DFT results

Co2AlSi2 [P-3m1] was studied in DFT-PBEsol, where its entropy (298.15 K) equals 107.25 J/(mol K).